Calculated properties

VOBr [Pmmn], temp. 300 K
functional: r2SCAN+U+rVV10
median speed (heat carriers along the best direction): 2.5 km/s
median lifetime (heat carriers along the best direction): 8.8 ps

Ca3Fe2N4 [Imm2], temp. 600 K
functional: r²SCAN
median speed (heat carriers along the best direction): 2.7 km/s
median lifetime (heat carriers along the best direction): 1.6 ps